Simulation summary

Crystal & Symmetry & System & Method & Remark & Surface energy [J/m²] & experiment \\
\hline
Y3CBi & P4/mbm & (100) surface, 10.3 Å film & PBEsol & - & 1.15 & - \\
Al & - & (001) surface, 12.0 Å thin film & PET-OMAD-S (machine-learned potential) & - & 1.07 & Al (Fm-3m): mean surface energy = 0.98 J/m² \\
SnPb$_4$Se$_5$ & No. 12 & (100) surface, 12.4 Å thin film & LDA & doubtful: it includes the strain energy of another functional's geometry & 0.54 & - \\
R-Nb$_2$O$_5$ & - & (001) surface & r²SCAN & - & 0.62 & - \\